Crystal & Symmetry & System & Theory & Remark & Result \\
\hline
tetragonal TlInTe2 & I4/mcm & - & r2SCAN+rVV10 & - & field gradient Vzz (Tl) 2.53 ×10²¹ V/m²; field gradient's asymmetry (Tl) 0.00; field gradient Vzz (In) -1.54 ×10²¹ V/m²; field gradient's asymmetry (In) 0.00; quadrupole coupling size (In) 28.7 MHz; highest NQR line (In) 4.78 MHz \\
SrCaLa2Pt & P4/mmm & - & PBEsol & - & formation energy -0.38 eV/atom \\
HgCa2Cs3F9 & P-3m1, trigonal & - & r2SCAN & - & energy above hull 1 meV/atom; cohesive energy 4.20 eV/atom; density 5.03 g/cm³; formation energy with spin-orbit coupling -3.223 eV/atom \\
ordered Mo0.5W2.5Co & P-4m2, tetragonal & - & PBEsol & - & volume 14.4 Å³/atom \\
AlCa3O & Pm-3m, cubic & [110] axis strained uniaxially by -1% & r2SCAN & doubtful: the k-mesh, or the interpolation on it, may be too coarse & energy relative to the unstrained cell 0.680 meV/atom; uniaxial stress, positive in tension -0.977 GPa \\
CaB2S3O13 & P21/m, monoclinic & holes in the valence band & r2SCAN with spin–orbit coupling & The holes are so heavy that they may hop rather than move in bands, which the calculation assumes & highest power factor over relaxation time (300 K) 7.5 ×10¹⁰ W/(m K² s) \\
InCd2AgSe4 & I-42m, tetragonal & - & r2SCAN with spin–orbit coupling & The undoped crystal's own electrons and holes change the coefficient by 10 μV/K or more up to 10¹⁹ per cm³ at 900 K, and the second set's often at heavier doping and lower temperature too. Those values hang on the gap, and on giving electrons and holes the same relaxation time. r2SCAN usually makes a gap too narrow. HSE06 gives these bands a gap of 1.13 eV & undoped conductivity over relaxation time (a, 600 K) 0.0074 ×10¹⁸ per Ω m s; undoped conductivity over relaxation time (a, 900 K) 0.11 ×10¹⁸ per Ω m s; undoped conductivity over relaxation time (c, 600 K) 0.0079 ×10¹⁸ per Ω m s; undoped conductivity over relaxation time (c, 900 K) 0.12 ×10¹⁸ per Ω m s \\
Mo5V4Ta & P4/mmm, tetragonal & - & r2SCAN & - & permittivity at 633 nm (ε1) -0.86; permittivity at 633 nm (ε2) 27 \\
In4Ca5Ge & P4/mmm, tetragonal & - & r2SCAN & - & permittivity at 633 nm (ε1) -11; permittivity at 633 nm (ε2) 10 \\
Ni4MgCa & F-43m, cubic & - & r2SCAN & - & highest phonon frequency 284 cm-1; mean phonon frequency 188 cm-1; Debye temperature of the mean phonon frequency 360 K; widest phonon gap 0 cm-1; zero point energy 34.9 meV/atom; isochoric specific heat at 298 K 0.465 J/(g K) \\
TaCr2Te6 & C2/m, monoclinic & - & r2SCAN+rVV10 & metallic, and in good metals electrons carry most of the heat & bulk over shear modulus 2.07; longitudinal sound speed 2.68 km/s; transverse sound speed 1.46 km/s; mean sound speed 1.62 km/s; Debye temperature 160 K; minimum lattice thermal conductivity 0.34 W/(m K) \\
amorphous Ge0.22Sb0.2Te0.48Se0.1 & - & - & r2SCAN+rVV10 & a learned potential made the glass & density 5.494 g/cm³; Young's modulus 21.658 GPa; mean coordination 2.720; mean bond length 2.732 Å; formation energy -0.009 eV/atom \\
RaCO3 (radium carbonate) & Pnma, orthorhombic & - & r2SCAN & - & formation energy -2.39 eV/atom \\
amorphous AlTmO3 on GaN & - & - & r2SCAN with hybrid band edges & a learned potential made the glass; this method failed a lab check: barrier for electrons; 4f levels left out & electron barrier 1.98 eV \\
TaCoPt2Al4 & P4/mmm & on the lattice of TaCoNi2Al4 & PBEsol & - & density of states within about 0.2 eV of the Fermi level 0.466 states/eV per atom; spin polarisation near the Fermi level -8.53 %; largest spin moment on one atom 0.297 μB \\
NbSnGe2 & Pmc21, orthorhombic & - & PBEsol & - & bulk modulus 110 GPa \\